Calculated properties

MnIn(BO3)2 (P-1) / GW (G₀W₀@r²SCAN) / calculated bandgap energy: 3.0 eV
orthorhombic Bi3TeO7 (C222_1, #20) / r²SCAN / average Bader volume of Bi: 18.6 Å³ / average Bader volume of Te: 11.2 Å³ / average Bader volume of O: 14.5 Å³
monoclinic ZrTaPt4 (C2/m, #12) / r²SCAN / Vzz at the Zr nucleus: -1.43 ×10²¹ V/m² / electric field gradient asymmetry η at the zirconium nucleus: 0.30 / Zr quadrupolar coupling magnitude: 6.08 MHz / highest ν_NQR(Zr): 1.79 MHz / Vzz at the Ta nucleus: 2.13 ×10²¹ V/m²
orthorhombic Ti3VO8 (C222, #21) / r²SCAN+U+rVV10 (remark: the magnetic order is undecided) / net magnetization: 0.1 μ_B/atom
NaV(HPO4)2 (C2/c) / r²SCAN+U / average Bader volume of Na: 9.8 Å³ / average Bader volume of V: 7.9 Å³ / average Bader volume of H: 1.4 Å³ / average Bader volume of P: 2.8 Å³ / average Bader volume of O: 15.9 Å³
orthorhombic TaCoSi (Pnma, #62) / PBEsol / cell volume per atom: 13 A^3/atom
hexagonal CaZnOSe (P6_3mc, #186) / r²SCAN (remark: signs depend on the cell's orientation) / electro-optic coefficient r33: 2.91 pm/V / electro-optic coefficient r51: 0.97 pm/V / electro-optic coefficient r13: 0.86 pm/V
Ti10In3Sb3 (P-62m) / r²SCAN / average Bader volume of Ti: 13.5 Å³ / average Bader volume of In: 26.5 Å³ / average Bader volume of Sb: 29.1 Å³
Ca3PbSe4 (I4/mmm) / WC (remark: doubtful: it includes the strain energy of another functional's geometry) / formation energy: -1.8 eV per atom
triclinic C10H18O4 (P-1, #2) / r²SCAN+rVV10 / mean net atomic charge of C from Bader analysis: 0.42 e / mean net atomic charge of H from Bader analysis: 0.03 e / mean net atomic charge of O from Bader analysis: -1.20 e
amorphous Ti0.66La0.34O1.83 / r²SCAN+rVV10 (remark: a learned potential made the glass; this method failed its lab check; its conductivities tend to be low) / kAF (T = 600 K): 1.05 W/(m·K)
HfNi6Al (P4/mmm) / r²SCAN / interband contribution to ε2 at 0.5 eV: 22 / interband contribution to ε2 at 0.75 eV: 32 / interband contribution to ε2 at 1 eV: 38 / interband contribution to ε2 at 1.25 eV: 43 / interband contribution to ε2 at 1.5 eV: 45 / interband contribution to ε2 at 2 eV: 34
single-layer SnSe2 supported on Pd (111) / r²SCAN+rVV10 / work of adhesion W_adh for rigid separation: 2.044 J m⁻² / interlayer distance: 2.062 angstrom / WF of the contact: 5.275 eV / vacuum level shift on adding the 2D layer: -0.107 eV
orthorhombic LaAg2 (Imma, #74) / r²SCAN / phonon free energy Fph(50 K): 15 meV atom⁻¹ / phonon free energy Fph(100 K): 6 meV atom⁻¹ / phonon free energy Fph(200 K): -26 meV atom⁻¹ / phonon free energy Fph(298 K): -71 meV atom⁻¹ / phonon free energy Fph(600 K): -252 meV atom⁻¹ / phonon free energy Fph(1000 K): -553 meV atom⁻¹
CaAg2GeS4 (I222) / r²SCAN / cell parameter a: 6.846 angstrom / cell parameter along the b axis: 7.150 angstrom / unit cell dimension c: 7.152 angstrom / density: 4.332 g/cm^3 / average distance from each atom to its closest neighbor: 2.377 angstrom
Li3PS4 (I-42m) / PBEsol / formation energy: -1.0 eV per atom